Calculated properties

## monoclinic Hg2 Mo1 O8 Te2 [C2/c]
r2SCAN results
net moment: 0.00 μB/formula unit

## hexagonal Hf1 Zr3 [P-6m2]
r2SCAN results
total magnetic moment: 0.00 μB per formula unit

## tetragonal calcium tungsten oxide [I41/amd]
r²SCAN+rVV10 results
magnetic moment: 0.00 μB/formula unit

## tetragonal Fe5 Ir4 [I4/mmm]
r2SCAN results
remark: not the ground state
total spin moment: 14.02 μB per formula unit

## Mo3Ru [Pm-3n]
r2SCAN results
net magnetic moment: 0.00 μB per formula unit

## monoclinic Ba3 Hf1 O5 [C2]
r2SCAN results
magnetic moment: 0.00 μB per formula unit

## cubic Na1 O6 Re2 [Fm-3m]
r2SCAN results
net magnetic moment: 0.00 μB per formula unit

## L21 AgAuZn2
r2SCAN results
net moment: 0.00 μB/formula unit